formula & space group & system & method & remark & effective mass of electrons [m0] \\
\hline
trigonal InZnCsBr$_6$ & P312, #149 & - & mTASK & - & 1.92 \\
Cd5GeCl12 & C2/m & - & r2SCAN+rVV10 & - & 0.56 \\
NiFeGaO4 & P4122 & - & r2SCAN+U & - & 7.40 \\
Mg3ZnPb2S4Se2 & P1 & on the lattice of Mg3ZnCd2S4Se2 & r2SCAN & doubtful: this method may have relaxed the cell to another structure than the given one & 0.71 \\
orthorhombic NbInBa$_4$O$_8$ & Cmmm, #65 & - & r2SCAN & - & 1.30 \\
monoclinic IrCuRbCl$_6$ & C2, #5 & - & r2SCAN+rVV10 & - & 20.00 \\
Ba3SrPtBi2 & Immm & - & r2SCAN+rVV10 & - & 0.67 \\
Rb3Bi2ScS6 & C2/m & - & r2SCAN+rVV10 & - & 0.61 \\
monoclinic Pm$_2$P$_3$N$_7$ & C2/c, #15 & - & r2SCAN & - & 1.10 \\
SbP4O12 & P21 & - & r2SCAN & - & 5.00 \\
monoclinic C$_4$H$_9$N$_7$ & P2$_1$/m, #11 & at p = 2 GPa & HSEsol & - & 1.65 \\
monoclinic Al$_7$CoBi$_4$O$_{18}$ & P2, #3 & - & r2SCAN+U & - & 1.40 \\
BaGaSbO5 & C2/c & - & r2SCAN & - & 0.35 \\
rhombohedral HgMg$_2$I$_4$ & R$\bar{3}$m, #166 & - & LDA & - & 0.38 \\
KAgZrTe3 & P21/m & - & r2SCAN+rVV10 & - & 0.59 \\
orthorhombic WK$_3$N$_3$ & Cmcm, #63 & - & r2SCAN & - & 0.55 \\
orthorhombic Ba$_3$SSe$_2$ & Immm, #71 & shear strain of +3% between the [001] and [100] directions & GLLB-SC & doubtful & 0.45 \\
orthorhombic SnMg$_2$K$_4$Ge & Amm2, #38 & - & r2SCAN & - & 0.19 \\
orthorhombic CoF$_2$ & Pbcn, #60 & - & r2SCAN+U & - & 34.00 \\
rhombohedral TiS$_2$O$_8$ & R3, #146 & - & r2SCAN & - & 21.00 \\
orthorhombic SeO$_3$ & Cmcm, #63 & - & HSE06+D3 & - & 0.72 \\
monoclinic Li$_2$CrP$_2$O$_8$ & Cc, #9 & - & r2SCAN+U & - & 3.60 \\
C3H8ClNO4 & P21/c & at 3 GPa & PBEsol+D3(BJ) & - & 1.28 \\
Sc2SnSe4 & Fd-3m & - & r2SCAN+rVV10 & - & 0.74 \\
tetragonal URb$_2$O$_4$ & I4/mmm, #139 & - & rVV10+U & - & 2.13 \\
AgCd2GaSe4 & I-42m & - & vdW-DF-cx & - & 0.05 \\
monoclinic GaAl$_3$Te$_{10}$ & Cm, #8 & - & rev-vdW-DF2 & - & 0.24 \\
tetragonal AlSc$_4$N$_5$ & I4/m, #87 & - & HISS+SOC & doubtful & 0.31 \\
monoclinic TlAsP$_2$Se$_6$ & P2$_1$, #4 & - & PBEsol & - & 0.35 \\
monoclinic MnZn$_4$O$_5$ & Cm, #8 & - & r2SCAN+U & - & 0.23 \\
cubic CdKF$_3$ & Pm$\bar{3}$m, #221 & at the lattice parameters of RbCdF$_3$ & r2SCAN+rVV10 & - & 0.46 \\
cubic FeLiK$_2$Cl$_6$ & Fm$\bar{3}$m, #225 & - & r2SCAN+U & - & 8.90 \\